DFT results

* V4GaSnC2 (P-6m2): PBEsol+DMFT Sommerfeld constant 15.248 mJ/(mol K²)